Computed values

| Formula | Symmetry | Theory | Result |
|---|---|---|---|
| NiGaF7 | P21/c | r²SCAN+rVV10 | calculated density 4.43 g cm⁻³; energy relative to competing phases 24 meV atom⁻¹; cohesive energy E_c 3.75 eV per atom |
| Ca2HgAs2 | Cmc21 | r²SCAN+rVV10 | calculated density 5.74 g cm⁻³; energy relative to competing phases 0 meV atom⁻¹; cohesive energy E_c 3.29 eV per atom |
| Nb₄MoAs₄ | I4/m | PBEsol | calculated density 7.89 g cm⁻³; energy relative to competing phases 45 meV atom⁻¹; total DOS at the Fermi energy 0.40 per eV per atom |
| Fe₄Ni | I4/m | r²SCAN | calculated density 8.07 g cm⁻³; energy relative to competing phases 11 meV atom⁻¹; cohesive energy E_c 4.71 eV per atom; total DOS at the Fermi energy 0.62 per eV per atom |